First-principles data

GGA-PBEsol run on Sn2AuNi3 [P6/mmm] finished: cell volume (Z = 1) = 98.23 Å³
SOGGA11 run on WCoAs2 [P6_3/mmc] finished: unit-cell volume = 122.9 Å³, number of atoms in the cell = 8
PET-OMAD-S (machine-learned potential) run on Al4CuIr2 [R-3m] finished: volume of the conventional unit cell (hexagonal axes, Z = 3) = 305.6 Å³, volume per atom = 14.55 Å³
GGA-PBEsol run on Pd4B3 [C2/c] finished: cell volume V (28 atoms) = 307.9 Å³, volume per atom = 10.99 Å³